DFT results

- ScW2B4 (Immm): HSE06 formation energy -0.68 eV atom⁻¹
- ZrCuSiP (P4/nmm): HSE06 + spin-orbit coupling thermopower of the undoped material at 900 K assuming DOS-proportional scattering 10 μV/K
- ZrMnRu2 (P4/mmm): r²SCAN + spin-orbit coupling magnetic polarization J (spin only) 0.67 T
- Ti3PtO (Cmcm): r2SCAN imaginary part of the dielectric constant due to interband transitions at 3 eV 13, imaginary part of the dielectric constant due to interband transitions at 5 eV 8.9
- CuInSeS (Cc), electrons: r²SCAN + spin-orbit coupling (remark: The undoped crystal's own electrons and holes change the coefficient by 10 μV/K or more up to 10¹⁸ per cm³ at 600 K and up to 10¹⁹ at 900 K, and the second set's often at heavier doping and lower temperature too. Those values hang on the gap, and on giving electrons and holes the same relaxation time. r2SCAN usually makes a gap too narrow. HSE06 gives these bands a gap of 1.00 eV) thermoelectric power (TEP) at 300 K with doping of 1e+18 per cubic centimetre -167 μV/K, thermoelectric power (TEP) at 300 K with doping of 1e+19 per cubic centimetre -59 μV/K
- K5SnAs3 (P2_1/c): r²SCAN+rVV10 calculated band gap 1.01 eV
- film of orthorhombic Sb2S3(100) on tetragonal Hg2GeSe4(001): r²SCAN+rVV10 ideal work of separation 0.29 J/m^2, minimum distance across the interface d_min 2.78 Å, potential step due to the interface dipole -0.26 eV
- Hf4ZnGa3 (Pmm2): r2SCAN reflectivity (450 nm) 33 %, reflectivity (550 nm) 42 %, reflectivity (633 nm) 51 %, reflectivity (650 nm) 52 %
- TlP5 (Pmc21), (010) surface, ending in Tl over P: r2SCAN γ_surf 0.09 J/m^2
- NbW2C2 (R-3m): PET-OMAD-S (machine-learned potential) Hill shear modulus 77.89 GPa, E_VRH 214.7 GPa, elastic tensor component C11 425.1 GPa, elastic tensor component C12 203.4 GPa, elastic tensor component C13 230.8 GPa, elastic tensor component C33 475.3 GPa
- Hg3CdS4 (Pmn21), Cd on Hg's site, site 2a at 0 0.17 0, in the growth that favours it most: r²SCAN+rVV10 with HSE06 band edges formation energy (charge +2, Fermi level at VBM) 0.65 eV, formation energy (charge 0, Fermi level at VBM) -0.09 eV
- CaBe2Ge2-type PrNi2As2: r2SCAN (remark: metallic, and in good metals electrons carry most of the heat) ratio of bulk modulus to shear modulus 2.15, speed of sound (longitudinal) 5.05 km s⁻¹, transverse elastic wave velocity v_t 2.70 km s⁻¹, Debye sound velocity v_D 3.02 km s⁻¹, θ_Debye 351 K, minimum lattice contribution to the thermal conductivity 0.89 W/mK
- Cd4GeSiO8 (P2/m), at the lattice parameters of Cd4SnSiO8: r2SCAN calculated direct gap E_g,dir 1.054 eV
- Cd2SeS (P3m1), periodic 4/4 multilayer: PBEsol average volume per atom 26.4 A^3/atom
- Nb3Ni6Al2 (Im-3m): r2SCAN electric field gradient V_zz at Nb -2.30 ×10²¹ V/m², Nb-site field-gradient asymmetry parameter 0.00, Nb NQCC (absolute value) 17.8 MHz, highest Nb NQR frequency 2.96 MHz, electric field gradient V_zz at Ni 1.91 ×10²¹ V/m², Ni-site field-gradient asymmetry parameter 0.36
- alpha-quartz silicon(IV) oxide, pair made of O-site C and Si-site Zr: HSE06 (remark: C_O–Zr_Si(-1) has rearranged away from the named sites) (0/−1) thermodynamic transition level above the valence band edge 4.06 eV, (0/−1) thermodynamic transition level below the conduction band edge 3.72 eV
- KO2F2 (C2/m): HSE06 lowest ω_opt(Γ) (< 0 if imaginary) -54.52 cm^-1
- AgRuF7 (P2_1/c): r²SCAN+rVV10 formation energy -1.77 eV atom⁻¹
- WRh5 (Amm2): r2SCAN reflectivity (450 nm) 67 %, reflectivity (550 nm) 70 %, reflectivity (633 nm) 70 %, reflectivity (650 nm) 70 %
- Ca2Rh3IrGe4 (P-4m2): r2SCAN ħω_p 4.20 eV, rms band velocity at the Fermi level 6.77 ×10⁵ m/s, ρ·λ 19.9 ×10⁻¹⁶ Ω m², ω_p,min 3.65 eV, maximum plasma frequency 5.12 eV, product of bulk resistivity and mean free path (ρ_0λ) along the optimal axis 15.7 ×10⁻¹⁶ Ω m²
- MgBe2Al2N4 (P-3m1): HSE06 with spin-orbit coupling where it matters, at 300 K HSE06 electron DOS mass 1.85 mₑ
- Ca3Ga5 (Cmcm): r2SCAN median phonon energy weighted by contribution to the resistivity at 77 K 15 meV
- RbPbBiF6 (Cm): r²SCAN+U average volume per atom 17.6 A^3/atom
- Sc3Co7Al2 (R-3m): r2SCAN D(E_F) 0.71 per eV per atom
- WRuN2 (P3m1): PET-MAD-S 1.6 (machine-learned potential) (remark: doubtful: it relaxed to a cell whose proportions differ from the given one's by over 8%) lowest ω_opt(Γ) (< 0 if imaginary) 113.2 cm^-1
- dry ice (carbon dioxide): LDA lowest ω_opt(Γ) (< 0 if imaginary) 80.43 cm^-1
- Rb3K4O4 (Amm2): r2SCAN calculated band gap 0.00 eV
- NiGa2Se4 (P-3m1): r²SCAN+rVV10 E_exf per unit area 16.4 meV Å⁻², exfoliation energy excluding the vdW contribution 2.86 meV Å⁻²
- Mg3Al2Se6 (R3): r²SCAN+rVV10 ratio of bulk modulus to shear modulus 2.19, speed of sound (longitudinal) 4.16 km s⁻¹, transverse elastic wave velocity v_t 2.22 km s⁻¹, Debye sound velocity v_D 2.48 km s⁻¹, θ_Debye 249 K, minimum lattice contribution to the thermal conductivity 0.54 W/mK
- ZnHg3SeTe3 (R3m): Stillinger-Weber (force field) lowest ω_opt(Γ) (< 0 if imaginary) 54.76 cm^-1
- BaTe2 (I4/mcm): r2SCAN net spin moment 0.00 μB/atom
- Ag2InSnTe4 (I-42m): r²SCAN+rVV10 4d orbital population per Ag atom (occupied states) 9.9, silver 4d band centre (filled states only, Fermi level at zero) -4.48 eV, 5s orbital population per In atom (occupied states) 1.2, indium 5s band centre (filled states only, Fermi level at zero) -6.72 eV, 5p orbital population per In atom (occupied states) 1.7, 5s orbital population per Sn atom (occupied states) 1.7